Simulation summary

We ran BEEF-vdW on LaSbAs2O8 (I-4) and found that its cell volume V (Z = 2) is 318.1 Å³.
When cubic SrVO₃ is calculated with GGA-PBE, the unit cell volume is 58.06 Å³ and the number of atoms in the cell is 5.
When tetragonal Pd2 Pt1 Ti1 (P4/mmm) is calculated with r²SCAN, the cell volume is 59.38 Å³ and the number of atoms in the cell is 4.
We ran GGA-PBEsol on half-Heusler MgPtSb and found that its unit cell volume is 246.9 Å³ and its number of atoms in the cell is 12.
When monoclinic Ca1 Gd1 Li1 Se3 (C2/m) is calculated with r²SCAN, the unit-cell volume is 588.5 Å³ and the number of formula units Z is 4.
We ran PBEsol+D3(BJ) on zinc-blende GaBi and found that its volume of the unit cell (Z = 4) is 244.0 Å³.
We ran r2SCAN+rVV10 on hexagonal La3 N1 Sn1 (P6₃/mmc) and found that its unit cell volume is 265.1 Å³ and its number of atoms in the cell is 10.
When tetragonal As2 Ba1 Mg2 (I4/mmm) is calculated with HSE, the unit cell volume is 258.0 Å³ and the number of formula units Z is 2.
We ran GGA-PBEsol on orthorhombic Al3 Rh5 (Cmmm) and found that its unit cell volume (16 atoms) is 214.4 Å³.
We ran HSE on cubic C4 Hf1 Nb3 (Pm3̄m) and found that its cell volume V is 90.82 Å³, its number of formula units Z is 1 and its volume per atom is 11.35 Å³.
We ran PET-OMat-S (machine-learned potential) on hexagonal As1 Ba3 Na3 Sb2 (P6̄2m) and found that its cell volume (Z = 1) is 311.8 Å³.
We ran EAM (force field) on TaTi2Co9 (P-3m1) and found that its volume of the conventional unit cell (Z = 1) is 150.7 Å³.